Computed values

formula  space group  system  theory  result
Sr3GeO  Pnma, no. 62  S_{O}, 1 in 8  r²SCAN  ΔE_sub 2.23 eV
CaTa2F11  Ibam, no. 72  -  r²SCAN  g(EF) 0.062 per eV per atom
ordered MoSe0.5S1.5  P-6m2, no. 187  -  r²SCAN+rVV10  bulk modulus 56 GPa
InSe3  P1, no. 1  -  r²SCAN+rVV10  exfoliation energy 17.9 meV/Å²; exfoliation energy per atom 80 meV/atom; work function difference ΔΦ between the two faces of the monolayer 0.41 eV; layer thickness between outermost atomic planes 3.82 Å; centre-to-centre layer separation in the crystal 6.44 Å